Simulation summary

* Co7Ni (Fm-3m): r2SCAN with spin–orbit coupling Ni orbital magnetic moment (spin quantization axis along a) 0.036 μB
* CoPt2Zn (Cmmm): r2SCAN with spin–orbit coupling orbital magnetic moment of cobalt with spins along the b axis 0.099 μB
* MnIrCuGa (F-43m): r2SCAN with spin–orbit coupling Ir orbital magnetic moment (spin quantization axis along [110]) 0.005 μB
* Sc2Co2Sn (Immm): r2SCAN with spin–orbit coupling orbital magnetic moment of cobalt with spins along the b axis 0.065 μB
* Sc4Co3Ni (P4/mmm): r2SCAN with spin–orbit coupling orbital moment μ_L of Ni for spins parallel to the c axis 0.028 μB, Ni orbital magnetic moment (spin quantization axis along a) 0.030 μB
* LaY2MgCo (P4/mmm): r2SCAN with spin–orbit coupling orbital moment μ_L of Co for spins parallel to the c axis 0.010 μB, Co orbital magnetic moment (spin quantization axis along a) 0.003 μB
* CrVTe4 (C2/m): r2SCAN with spin–orbit coupling orbital magnetic moment of vanadium with spins along the b axis -0.033 μB
* Li2CuO2 (C2/m): r2SCAN with spin–orbit coupling orbital magnetic moment of copper with spins along the b axis 0.022 μB, Cu orbital moment for magnetization along [0.42 0 1] 0.021 μB
* MnPd2Au5 (Pbam): r2SCAN with spin–orbit coupling orbital moment μ_L of Pd for spins parallel to the c axis 0.005 μB, Pd orbital magnetic moment (spin quantization axis along a) 0.002 μB
* YCr2C2 (Fddd): r2SCAN with spin–orbit coupling orbital magnetic moment of chromium with spins along the b axis -0.011 μB, orbital moment μ_L of Cr for spins parallel to the c axis -0.013 μB
* CoNi2Pt (I-4m2): r2SCAN with spin–orbit coupling orbital moment μ_L of Co for spins parallel to the c axis 0.088 μB, Co orbital magnetic moment (spin quantization axis along a) 0.077 μB, Pt orbital magnetic moment (spin quantization axis along a) 0.098 μB
* MgTiCo2 (P4/mmm): r2SCAN with spin–orbit coupling orbital moment μ_L of Co for spins parallel to the c axis 0.036 μB